Simulation summary

DFT-r2SCAN predicts that caesium trifluoride (CsF3) (R-3m) has a magnetic moment of 0.00 μB per formula unit. PBE+U gives CrS2O6 (P21/c) (remark: another spin order may be lower) a total magnetic moment per formula unit of 2.00 μB. DFT-PBE predicts that Cr3AlSi5 (C2) has a total spin moment of 0.00 μB/formula unit. DFT-r2SCAN predicts that HfFeZn2 (P3m1) (remark: the magnetic order is undecided) has a total magnetic moment of 1.45 μB/formula unit. DFT-PBE predicts that ThFeNi2Pt2 (Cmmm) has a total moment μ_tot of 3.49 μB per formula unit. DFT (LDA) predicts that Hf3TiCu6 (Amm2) has a total spin moment of 0.00 μB per formula unit. r²SCAN+rVV10 gives SrAu2GeSe4 (C2221) a net moment per formula unit of 0.00 μB. DFT-PBE predicts that Ni2GeBi (Amm2) has a total magnetic moment per formula unit of 0.00 μB. DFT-HSE06 gives CaZn(CO3)2 (P-4) a net moment of 0.00 μB/formula unit. r²SCAN+rVV10 gives AgGeBr3 (P1) a total spin moment of 0.00 μB per formula unit. r²SCAN+rVV10 predicts that VPb3 (Pm-3n) (remark: another spin order may be lower) has a magnetic moment of 3.37 μB/formula unit. PBE+U gives EuNi2GeSb (P4/nmm) (remark: another spin order may be lower) a total spin moment of 7.17 μB/formula unit.